Computed values

Crystal  Space group  System  Theory  Remark  Result
CoNi4Zn2Si8  I4/m  spin-orbit: if heavy  r2SCAN with the coupling to phonons  -  γ (r2SCAN, with SOC correction if any) 15.67 mJ/(mol K²)
MnSbF2  R-3m  -  r2SCAN+U+rVV10  elastically unstable  mass density 4.49 g/cm³
rubidium hexafluorobromate  R-3m  -  r²SCAN  -  average volume per atom 16.5 A^3/atom
Cu2NiPd4  C2/m  -  PBEsol+DMFT  -  largest long-lived d-shell local moment in the paramagnetic state 0.845 μ_B; maximum instantaneous local moment of a d shell 1.046 μ_B
Sr2AgCuF8  P-1  -  r²SCAN  -  electron DOS effective mass 15 m_0; effective density of states in the conduction band at 300 K 1.5e+21 cm⁻³; gap to the next-higher conduction band in the same spin channel 3.51 eV; energy separation to the opposite-spin conduction band minimum 1.09 eV; mh 19 m_0; density-of-states mass md* for holes 9.9 m_0
Y4N2Te3  C2/m  -  r2SCAN+rVV10 shifted to the HSE06 gap  -  refractive index in the long-wavelength limit 2.84; optical dielectric constant 8.08; 589 nm refractive index 2.90; long-wavelength birefringence 0.288; double refraction for 589 nm light 0.794; direct absorption edge (α = 1 μm⁻¹) 1.14 eV
BaZn2Ga  R-3m  -  r²SCAN  -  magnitude of the Zn quadrupole coupling constant 14.0 MHz; frequency of the uppermost Zn NQR line 4.20 MHz; Vzz(Ga) 2.37 ×10²¹ V/m²; η of the EFG at Ga 0.00; magnitude of the Ga quadrupole coupling constant 9.80 MHz; frequency of the uppermost Ga NQR line 4.90 MHz
Mo2FeNi  P4/mmm  -  r²SCAN  -  Vzz(Mo) -0.26 ×10²¹ V/m²; η of the EFG at Mo 0.44; magnitude of the Mo quadrupole coupling constant 0.136 MHz; frequency of the uppermost Mo NQR line 0.040 MHz; Vzz(Fe) -4.02 ×10²¹ V/m²; η of the EFG at Fe 0.00